DFT-HSE06 gives CaTiO2 (calcium titanium oxide) (P63/mmc) (temperature: 300) a κph at 300 K along the most thermally conductive direction, from the BTE at the HSE06 level of 25.37 W/m-K, an average isotopically pure lattice thermal conductivity at 300 K (BTE, HSE06) of 26.03 W/m-K, a proportion of heat-carrying phonon scattering due to 4-phonon interactions at 300 K (Peierls-Boltzmann equation, HSE06 hybrid functional) of 2.9 %, a MFP below which phonons contribute 50% of κ_lat at 300 K (HSE06, BTE) of 31.0 nm, a κL along a at 300 K (HSE06, BTE) of 24.48 W/m-K and a bb component of the lattice thermal conductivity tensor at 300 K (BTE with HSE06 force constants) of 24.48 W/m-K. DFT-HSE06 gives Nd2O2(O2) (C2/m) a κph at 300 K along the most thermally conductive direction, from the BTE at the HSE06 level of 11.13 W/m-K. DFT-HSE06 gives molybdic anhydride (MoO3) (P63/m) (temperature: 300) a κph at 300 K along the most thermally conductive direction, from the BTE at the HSE06 level of 8.13 W/m-K, an average isotopically pure lattice thermal conductivity at 300 K (BTE, HSE06) of 3.78 W/m-K, a proportion of heat-carrying phonon scattering due to 4-phonon interactions at 300 K (Peierls-Boltzmann equation, HSE06 hybrid functional) of 16.0 %, a MFP below which phonons contribute 50% of κ_lat at 300 K (HSE06, BTE) of 19.6 nm, a κL along a at 300 K (HSE06, BTE) of 1.53 W/m-K and a bb component of the lattice thermal conductivity tensor at 300 K (BTE with HSE06 force constants) of 1.53 W/m-K. DFT-HSE06 predicts that AgMg2GaS4 (I-42m) has a κph at 300 K along the most thermally conductive direction, from the BTE at the HSE06 level of 3.80 W/m-K. DFT-HSE06 gives ordered CuGa0.5Al0.5S2 (I-4) a κph at 300 K along the most thermally conductive direction, from the BTE at the HSE06 level of 6.95 W/m-K. DFT-HSE06 gives ordered Mg0.125Cd0.875O (P3m1) a κph at 300 K along the most thermally conductive direction, from the BTE at the HSE06 level of 11.71 W/m-K. DFT-HSE06 gives Zn2SnAs2Se (I-4m2) (temperature: 300) a κph at 300 K along the most thermally conductive direction, from the BTE at the HSE06 level of 15.87 W/m-K, an average isotopically pure lattice thermal conductivity at 300 K (BTE, HSE06) of 14.44 W/m-K, a proportion of heat-carrying phonon scattering due to 4-phonon interactions at 300 K (Peierls-Boltzmann equation, HSE06 hybrid functional) of 11.2 %, a MFP below which phonons contribute 50% of κ_lat at 300 K (HSE06, BTE) of 177.0 nm, a κL along a at 300 K (HSE06, BTE) of 15.87 W/m-K and a bb component of the lattice thermal conductivity tensor at 300 K (BTE with HSE06 force constants) of 15.87 W/m-K. DFT-HSE06 gives Sn2GeO6 (P42/mnm) (temperature: 300) a κph at 300 K along the most thermally conductive direction, from the BTE at the HSE06 level of 32.99 W/m-K, an average isotopically pure lattice thermal conductivity at 300 K (BTE, HSE06) of 30.50 W/m-K, a proportion of heat-carrying phonon scattering due to 4-phonon interactions at 300 K (Peierls-Boltzmann equation, HSE06 hybrid functional) of 2.9 %, a MFP below which phonons contribute 50% of κ_lat at 300 K (HSE06, BTE) of 82.2 nm, a κL along a at 300 K (HSE06, BTE) of 27.22 W/m-K and a bb component of the lattice thermal conductivity tensor at 300 K (BTE with HSE06 force constants) of 27.22 W/m-K. DFT-HSE06 predicts that LaAsP4 (P21/m) (temperature: 300) has a κph at 300 K along the most thermally conductive direction, from the BTE at the HSE06 level of 6.35 W/m-K, an average isotopically pure lattice thermal conductivity at 300 K (BTE, HSE06) of 4.88 W/m-K, a proportion of heat-carrying phonon scattering due to 4-phonon interactions at 300 K (Peierls-Boltzmann equation, HSE06 hybrid functional) of 4.9 %, a MFP below which phonons contribute 50% of κ_lat at 300 K (HSE06, BTE) of 52.3 nm, a κL along a at 300 K (HSE06, BTE) of 3.44 W/m-K and a bb component of the lattice thermal conductivity tensor at 300 K (BTE with HSE06 force constants) of 6.35 W/m-K. DFT-HSE06 predicts that NaCuO2 (C2/m) (temperature: 300) has a κph at 300 K along the most thermally conductive direction, from the BTE at the HSE06 level of 38.82 W/m-K, an average isotopically pure lattice thermal conductivity at 300 K (BTE, HSE06) of 17.10 W/m-K, a proportion of heat-carrying phonon scattering due to 4-phonon interactions at 300 K (Peierls-Boltzmann equation, HSE06 hybrid functional) of 17.0 %, a MFP below which phonons contribute 50% of κ_lat at 300 K (HSE06, BTE) of 20.4 nm, a κL along a at 300 K (HSE06, BTE) of 4.50 W/m-K and a bb component of the lattice thermal conductivity tensor at 300 K (BTE with HSE06 force constants) of 38.82 W/m-K. DFT-HSE06 predicts that LaGaTe2 (lanthanum gallium telluride) (P21/m) has a κph at 300 K along the most thermally conductive direction, from the BTE at the HSE06 level of 1.26 W/m-K. DFT-HSE06 gives La2SeF4 (R-3m) a κph at 300 K along the most thermally conductive direction, from the BTE at the HSE06 level of 2.47 W/m-K. DFT-HSE06 gives Ga4GeSb2Te (I-4) (temperature: 300) a κph at 300 K along the most thermally conductive direction, from the BTE at the HSE06 level of 13.50 W/m-K, an average isotopically pure lattice thermal conductivity at 300 K (BTE, HSE06) of 13.02 W/m-K, a proportion of heat-carrying phonon scattering due to 4-phonon interactions at 300 K (Peierls-Boltzmann equation, HSE06 hybrid functional) of 9.5 %, a MFP below which phonons contribute 50% of κ_lat at 300 K (HSE06, BTE) of 127.7 nm, a κL along a at 300 K (HSE06, BTE) of 13.50 W/m-K and a bb component of the lattice thermal conductivity tensor at 300 K (BTE with HSE06 force constants) of 13.50 W/m-K. HSE06+D3 predicts that Sn3Se4 (tin selenide) (R-3m) (temperature: 300) (remark: without scattering by electrons; metallic, and in good metals electrons carry most of the heat; the lattice part leaves out scattering by electrons, so may be too high) has a κph at 300 K along the most thermally conductive direction, from the BTE at the HSE06 level of 2.68 W/m-K, an average isotopically pure lattice thermal conductivity at 300 K (BTE, HSE06) of 2.00 W/m-K, a κL along a at 300 K (HSE06, BTE) of 2.68 W/m-K, a bb component of the lattice thermal conductivity tensor at 300 K (BTE with HSE06 force constants) of 2.68 W/m-K and a BTE-predicted c-direction phonon thermal conductivity κph at 300 K in HSE06 of 0.56 W/m-K.